Simulation summary

CdZnTe₂ [P3m1] | r2SCAN+rVV10 | Pugh ratio (K/G) 2.62 | longitudinal elastic wave velocity (vl) 3.47 km s⁻¹ | transverse speed of sound 1.74 km s⁻¹ | Debye-averaged speed of sound 1.96 km s⁻¹ | θD 185 K | minimum lattice thermal conductivity κ_min 0.39 W/(m K)